First-principles data

Formula & Symmetry & System & Functional & Static frequency of the lowest optical mode at Γ at 300 K by SCPH in a learned potential [cm⁻¹] \\
\hline
UNpSe5 & P4_2mc & temperature: 300 & PET-OMat, anharmonic (SCPH), static frequency at 300 K, on a structure that the potential relaxed and DFT didn't & 35 \\
Ti2TaO & R-3m & temperature: 300 & PET-OMAD, anharmonic (SCPH), static frequency at 300 K, on a structure that the potential relaxed and DFT didn't & 84 \\